First-principles data

With r2SCAN, we obtain for BaAgAuIn (R3m) a calculated band gap of 0.0 eV.